crystal  space group  functional  result
Na2HoMoO4(AsO4)  Ibca, #73  r2SCAN  unit cell volume (Z = 8) 1554 Å³
Rb2NaAgTiS4  C222  PBEsol  unit cell volume 496.3 Å³; number of formula units Z 2
ScInN2  P4/mmm, #123  PBEsol  unit cell volume 47.68 Å³; number of formula units Z 1
Sn8TaNb7O28  Cm, #8  r²SCANh  unit cell volume 1246 Å³; number of formula units Z 2; volume per atom 14.16 Å³
InGaO3 II  -  PBEsol  unit cell volume (10 atoms) 115.2 Å³
FePdS2  P-6m2, #187  r²SCAN+rVV10  unit cell volume 62.76 Å³; number of formula units Z 1
pyrochlore La2Hf2O7  Fd-3m  PW91  unit cell volume 1272 Å³; number of atoms in the cell 88; volume per atom 14.45 Å³
Mo3WTi2C6  P-3m1, #164  PBEsol  unit cell volume 120.6 Å³; number of formula units Z 1; volume per atom 10.05 Å³
FrPtClF5  Cm, #8  r²SCAN-L  unit cell volume (Z = 2) 324.8 Å³; volume per atom 20.30 Å³
rutile-type NiF2  -  PBE+U  unit cell volume 68.93 Å³; number of atoms in the cell 6; volume per atom 11.49 Å³
Pb2Cd2SnSe5  C2/m, #12  HSE06  unit cell volume 527.2 Å³; number of atoms in the cell 20; volume per atom 26.36 Å³
ordered CdS0.25Se0.5Te0.25  Pmm2, #25  LDA  unit cell volume 223.2 Å³; number of atoms in the cell 8